Simulation summary

| crystal | space group | theory | result |
|---|---|---|---|
| Nd3GeS2 | Immm | DFT (r2SCAN) | cell volume V (Z = 2) 305.8 Å³ |
| SnPbK2O3 | #5 | SevenNet-l3i5 (machine-learned potential) | cell volume V 629.6 Å³; number of atoms in the cell 28 |
| cubic perovskite TaSrO3 | - | DFT-PBEsol | cell volume V (5 atoms) 65.14 Å³ |
| In16Au2Ag5Ni | #23 | DFT-PBEsol | cell volume V 1021 Å³; number of atoms in the cell 48 |
| VZrCa2O6 | #12 | r²SCAN+U | cell volume V 238.8 Å³; number of formula units Z 2 |
| PtIrLa3 | #12 | DFT (r2SCAN) | cell volume V (Z = 4) 621.6 Å³ |
| Sc5InN6 | #164 | DFT (LDA) | cell volume V 132.9 Å³; number of formula units Z 1 |
| TlCuCoWO6 | P1 | r²SCAN+U | cell volume V 277.2 Å³; number of atoms in the cell 20 |
| GaAl3CoRuSc3 | #174 | MACE-MPA-0 (machine-learned potential) | cell volume V (9 atoms) 149.5 Å³ |
| V3NbIr4 | #139 | hybrid DFT (HSE06) | cell volume V 224.7 Å³; number of atoms in the cell 16 |
| Mg4Si3GeN8 | #1 | DFT (r2SCAN) | cell volume V 174.0 Å³; number of formula units Z 1; volume per atom 10.87 Å³ |
| CuV3Ta2 | #166 | DFT-PBEsol | cell volume V (hexagonal axes, Z = 3) 256.8 Å³ |
| In2CaGe | Fm-3m | hybrid DFT (HSE06) | cell volume V 414.8 Å³; number of atoms in the cell 16; volume per atom 25.93 Å³ |
| ZnSiP2 (zinc silicon phosphide) | #115 | DFT (LDA) | cell volume V 73.14 Å³; number of atoms in the cell 4 |
| PbSr5Se6 | #162 | PET-MAD-S 1.6 (machine-learned potential) | cell volume V (Z = 1) 371.4 Å³ |
| LiHCl2 | #31 | r²SCANh | cell volume V (Z = 2) 137.0 Å³ |
| PbTiCu4S4Se2 | #8 | PET-MAD-S 1.6 (machine-learned potential) | cell volume V (Z = 2) 497.0 Å³; volume per atom 20.71 Å³ |
| Al2GaScAs4 | #12 | DFT-PBEsol | cell volume V 301.9 Å³; number of formula units Z 2; volume per atom 18.87 Å³ |
| AlB4N3P2 | R3m | DFT-PBEsol | cell volume V (hexagonal axes) 272.6 Å³; number of atoms in the cell 30 |
| CsCrCl3 (cesium chromium trichloride) | #140 | HSE06+D3 | cell volume V (20 atoms) 520.2 Å³; volume per atom 26.01 Å³ |
| InGa2As3 | #44 | PET-MAD-S 1.6 (machine-learned potential) | cell volume V (Z = 2) 295.2 Å³ |
| LuHg2F7 | Imm2 | DFT (r2SCAN) | cell volume V 251.2 Å³; number of formula units Z 2 |
| ZnCdSSe | #160 | DFT (r2SCAN) | cell volume V (hexagonal axes, 24 atoms) 576.3 Å³; volume per atom 24.01 Å³ |
| Ag6GeSO8 | I41/amd | SevenNet-l3i5 (machine-learned potential) | cell volume V 937.6 Å³; number of formula units Z 4 |